Computed values

Calculations on C6H6IP (P21/m) with HSE06+D3 yield a shortest P–X distance (X in the first shell) of 1.717 Å and a maximum first-shell P–neighbour separation r$_{max}$ of 1.722 Å.